* ZnBeO2 (I-42d, no. 122): TASK TASK-calculated energy separation between the lowest direct gap and the fundamental gap 0.00 eV
* ordered Hf1.5Zr0.5BiP (P3m1, no. 156): OFR2 V/N 21.0 Å3/atom
* Ge2S4F (P2): r2SCAN+rVV10 V/N 22.3 Å3/atom
* Mn2B3 (Cmcm, no. 63): r2SCAN formation enthalpy -0.35 eV atom⁻¹
* MgTa2O6 (Pbcn, no. 60): r2SCAN mean on-site force constant Φ_ii of Mg 145 N/m, mean on-site force constant Φ_ii of Ta 578 N/m, mean on-site force constant Φ_ii of O 254 N/m
* gallium nitride (110) (F-43m)/silver sulfate (011) (Fddd) interface: r2SCAN+rVV10 with HSE06 band edges valence-band edge of GaN above that of Ag2SO4 1.04 eV, conduction-band edge of GaN above that of Ag2SO4 0.88 eV
* SrRhV2O8 (P-3m1): r2SCAN intensity reflection coefficient at 450 nm 16 %, intensity reflection coefficient at 550 nm 16 %, intensity reflection coefficient at 633 nm 14 %, intensity reflection coefficient at 650 nm 14 %
* AgInP2Se6 (P-31c, no. 163): r2SCAN+rVV10 single-crystal elastic constant C11 84.6 GPa, single-crystal elastic constant C12 32.5 GPa, single-crystal elastic constant C13 10.3 GPa, single-crystal elastic constant C33 30.8 GPa, single-crystal elastic constant C44 9.4 GPa, single-crystal elastic constant C15 -2.9 GPa